First-principles data

Crystal	Symmetry	Method	Remark	Result
Ag2EuS4Si	I222, no. 23	r2SCAN	-	cell volume V (Z = 2) 345.9 Å³; volume per atom 21.62 Å³
La2Pd4InAs3 (lanthanum palladium indium arsenide)	P-4m2, no. 115	r2SCAN	-	conventional cell volume (Z = 1) 202.6 Å³
hexagonal FSY	-	SevenNet-0 (machine-learned potential)	-	cell volume V 241.9 Å³; number of atoms in the cell 12
Sc2Se3 (scandium selenide)	R-3c, no. 167	HSE06	-	unit cell volume (hexagonal axes) 727.4 Å³; number of atoms in the cell 30
Ta6Nb4O7 (tantalum niobium oxide)	P4/mmm, no. 123	r2SCAN	-	unit cell volume (17 atoms) 225.8 Å³
RaLaFe2O5 (radium lanthanum iron oxide)	P4/mmm, no. 123	r²SCAN+U	-	conventional cell volume 126.0 Å³; number of atoms in the cell 9
C8MgSi8	R-3m, no. 166	HSE06	-	cell volume (hexagonal axes) 538.6 Å³; number of formula units Z 3
SiGe	P63/mmc	GFN1-xTB (tight binding)	-	volume of the conventional unit cell 74.31 Å³; number of formula units Z 2
FeMoSi2 (iron molybdenum silicide)	P2_1, no. 4	PET-OMat-S (machine-learned potential)	-	unit cell volume 103.6 Å³; number of atoms in the cell 8
Mg2HgGe (magnesium mercury germanide)	Fm-3m, no. 225	PET-OMAD-S (machine-learned potential)	-	unit cell volume 317.2 Å³; number of formula units Z 4
Pb4CdTe5 (lead cadmium telluride)	C2/m, no. 12	HSE06	-	unit-cell volume 663.8 Å³; number of formula units Z 2
YAlO3 (yttrium aluminum oxide)	R-3c, no. 167	PBEsol	-	unit cell volume (hexagonal axes, 30 atoms) 302.7 Å³
Li3NaS2Se2Zr	Cmm2, no. 35	PET-MAD-S 1.6+D3(BJ) (machine-learned potential)	-	cell volume V 455.2 Å³; number of formula units Z 2
NbBr5 (niobium bromide)	P-1, no. 2	AM05	it relaxed far from the starting structure	cell volume (12 atoms) 1383 Å³
ScHf4N5 (scandium hafnium nitride)	I4/m, no. 87	r2SCAN	-	cell volume (Z = 2) 230.4 Å³
Au8Zn2Ga intermetallic	C2/m, no. 12	r2SCAN	-	unit cell volume 373.2 Å³; number of atoms in the cell 22; volume per atom 16.96 Å³
MnFe2Sn intermetallic	Fm-3m, no. 225	HSE06	not the ground state; doubtful	unit-cell volume 248.1 Å³; number of atoms in the cell 16; volume per atom 15.51 Å³
Se2SiSr4	P6_3/mmc, no. 194	r2SCAN	-	conventional cell volume 442.8 Å³; number of formula units Z 2; volume per atom 31.63 Å³
GeSi3O8	P2/m	PBEsol	-	conventional cell volume 98.91 Å³; number of formula units Z 1
LuZr3N4	Pm-3m	PET-OMAD-S (machine-learned potential)	-	cell volume V (8 atoms) 95.58 Å³; volume per atom 11.95 Å³
fcc Ti	-	SevenNet-l3i5 (machine-learned potential)	-	unit cell volume 69.32 Å³; number of atoms in the cell 4
C2NTi6	P4_2/mnm, no. 136	r2SCAN	-	unit cell volume 230.9 Å³; number of formula units Z 2; volume per atom 12.83 Å³
N2S2Sr5	C2/m, no. 12	PET-MAD-S 1.6 (machine-learned potential)	-	unit-cell volume 454.7 Å³; number of atoms in the cell 18; volume per atom 25.26 Å³
C3GaGeNSi2	Pm, no. 6	HSE06	-	conventional cell volume (8 atoms) 86.96 Å³
NaPS2Zr2	P-3m1, no. 164	r2SCAN	-	unit cell volume (6 atoms) 117.2 Å³; volume per atom 19.53 Å³
SrYIr4	F-43m	r2SCAN	-	unit cell volume 441.1 Å³; number of atoms in the cell 24
Zn3RuO5 (zinc ruthenium oxide)	Pmn2_1, no. 31	r2SCAN	-	unit cell volume (Z = 4) 407.5 Å³; volume per atom 11.32 Å³
Hf3S4Te2	P-3m1, no. 164	rev-vdW-DF2	-	unit cell volume 219.2 Å³; number of formula units Z 1; volume per atom 24.35 Å³
In3Ga12Al intermetallic	P4/mmm, no. 123	r2SCAN	-	unit cell volume (16 atoms) 315.2 Å³
Mg3Hg2Se5 (magnesium mercury selenide)	R3m, no. 160	r2SCAN	-	cell volume (hexagonal axes) 827.1 Å³; number of formula units Z 3
Fr2AgSbBr2Cl4	I4/mmm	optB86b-vdW	-	conventional cell volume 640.6 Å³; number of atoms in the cell 20; volume per atom 32.03 Å³
ZnSe (zinc selenide)	-	AM05	-	conventional cell volume 179.1 Å³; number of atoms in the cell 8; volume per atom 22.39 Å³